DFT results

Task: estimate the DFT-r2SCAN result for the (0001) surface of BaF2 (P63/mmc) (remark: perhaps lowered by a distortion).
Answer: specific surface energy 0.4 J m⁻²
Measurements on BaF2 (Fm-3m) find a surface energy of 0.28 J/m² (single crystal, solid-vapour).

Q: What does r2SCAN+rVV10 give for Rb$_2$YPuSe$_4$ (P2/m, No. 10)?
A: The Pu-projected spin moment magnitude from a calculation with spin-orbit coupling is 4.64 Bohr magnetons and the total spin moment (SOC included) is 4.85 μB per formula unit.

Task: estimate the r2SCAN+U+rVV10 result for NH$_4$V(NH$_3$)O(PO$_4$) (P2$_1$, No. 4).
Answer: magnetization 0.086 T

Task: estimate the DFT-r2SCAN result for Ca2Sb2O7 (Imma).
Answer: electron Fröhlich parameter α$_e$ 2.00, stabilisation energy of the electron polaron 119 meV, m*$_{pol}$ (electron) 0.51 m_0, hole Fröhlich parameter α$_h$ 4.97, polaron binding energy E$_p$ (holes) 315 meV and averaged LO-phonon energy E$_{LO}$ 58 meV